Computed values

1. Pt5AgAs (space group P4/mmm): r2SCAN volume-specific absorption cross-section σ_abs/V of a small sphere in H₂O (400–700 nm) 16 μm²/μm³, volume-specific absorption cross-section σ_abs/V of a small sphere in H₂O (700–1350 nm) 3.7 μm²/μm³
2. AuIn3Sn (space group C2/m), recoil-free γ-ray resonance absorption by tin-119: r2SCAN isomeric shift of Sn referred to CaSnO3 or SnO2 2.65 mm/s, electric quadrupole splitting at the tin nucleus 0.51 mm/s, EFG tensor eigenvalue Vzz for Sn -6.00 ×10²¹ V/m², Sn-site field-gradient asymmetry parameter 0.44
3. α-quartz silica (space group P3_221), defect pair of substitutional magnesium on the silicon site and substitutional aluminum on the silicon site: r2SCAN (remark: the host may rearrange around Al_Si–Mg_Si(0)) (0/-) acceptor level above the valence band 1.53 eV
4. NaGeO(AsO4) (space group C2/c): r²SCAN shifted to the HSE06 gap direct absorption edge (α = 1 μm⁻¹) 4.71 eV, calculated absorption onset relative to the band gap 0.36 eV, direct absorption edge (α = 10 μm⁻¹) 5.72 eV, optical absorption coefficient for vertical transitions at a wavelength of 589 nm 0.00 per μm, ideal solar cell efficiency η (thickness L = 0.5 μm, direct absorption) 0.0 %
5. V2Pd8Sn (space group C2/m): r2SCAN magnitude of the V spin magnetic moment with spin-orbit coupling 1.75 μ_B
6. KPt2Se3 (space group R-3m): HSE06 + SOC Sa (undoped, 900 K) -548 μV K⁻¹, Seebeck coefficient Sc of the undoped material at 900 K -480 μV K⁻¹
7. MnCr2Te4 (space group Fd-3m): r²SCAN+rVV10 G 21.6 GPa, modulus of elasticity 57.7 GPa, transverse contraction ratio 0.33, ρ_calc 5.90 g/cm³, B 58.0 GPa, universal anisotropy 0.23
8. SO2 (space group P212121): rVV10 lowest zone-centre optic mode frequency (negative when imaginary) 58.85 cm-1